Calculated properties

r2SCAN predicts that FeRh6Al5 in Cmmm has an energy above hull of 5 meV/atom, a cohesive energy of 5.62 eV/atom, a states at Fermi level of 0.24 per eV per atom, an unenhanced Sommerfeld coefficient of 7.0 mJ/(mol K²) and a density of 8.45 g/cm³. r2SCAN gives La2Zn2Al in C2/m an energy above hull of 28 meV/atom, a cohesive energy of 3.28 eV/atom, a states at Fermi level of 0.59 per eV per atom, an unenhanced Sommerfeld coefficient of 7.00 mJ/(mol K²) and a density of 5.83 g/cm³. r2SCAN predicts that BaRu₃Ge₆ in Cmcm has an energy above hull of 84 meV/atom, a cohesive energy of 4.76 eV/atom, a states at Fermi level of 0.35 per eV per atom, an unenhanced Sommerfeld coefficient of 8.2 mJ/(mol K²) and a density of 7.35 g/cm³. r2SCAN gives Heusler SmAg₂In an energy above hull of 0.0 meV/atom, a states at Fermi level of 0.32 per eV per atom, an unenhanced Sommerfeld coefficient of 3.04 mJ/(mol K²) and a density of 9.22 g/cm³.